Computed values

We ran PBE+U on EuRh6Pb6 [Cmcm] and found that its volume of the unit cell is 1069 Å³, its number of atoms in the cell is 52 and its volume per atom is 20.56 Å³.
We ran MACE-MPA-0 (machine-learned potential) on G-phase MnAl12 and found that its unit cell volume is 409.4 Å³ and its number of formula units Z is 2.
When Cu2GeSSe2 [Cmc2_1] is calculated with DFT (r2SCAN), the volume of the conventional unit cell is 489.5 Å³ and the number of formula units Z is 4.
We ran rVV10 on As2PTe3 [Cm] and found that its unit-cell volume is 1337 Å³ and its number of formula units Z is 8.